First-principles data

Compound	Space group	System	Theory	Calculated bandgap energy [eV]	experiment
BaAl2O4	P6322	+3% uniaxial strain along [0001]	B1WC	5.5	unstrained BaAl2O4 (P63): band gap 5.8 eV (approximate)
InRuLa3	P2_1/m, monoclinic	-	r2SCAN meta-GGA	0.0	-
Sc2C (discandium carbide)	P-3m1, trigonal	-0.75% (0001) biaxial strain	HSE06 hybrid DFT	0.0	-
LaCa2Se3	Immm, orthorhombic	-	DFT-LDA	0.0	-
wurtzite-stannite copper cadmium germanium sulfide	Pmn2_1, orthorhombic	uniaxial strain ε = -1.6% along [001]	sX-LDA	1.8	unstrained Cu2CdGeS4 (orthorhombic, Pmn21): band gap 2.05 eV
GaSbAs (As fraction 0.756)	F-43m, cubic	configurationally random alloy	HSE06 hybrid DFT	1.1	-
Pb5Pt2	R-3m, rhombohedral	-	HISS+SOC	0.0	-
CdTa2	Fmmm, orthorhombic	-	r2SCAN meta-GGA	0.0	-
AgLi2AsSeS3	Cm, monoclinic	-	TASK	2.0	-
NH4ScAs2O7	P2_1/c, monoclinic	-	HSE06 hybrid DFT	5.9	-
YCa2SbO6	Fm-3m, cubic	-	SCAN+rVV10	4.1	-
CrTlS2	R3m, rhombohedral	-	r2SCAN meta-GGA	0.2	-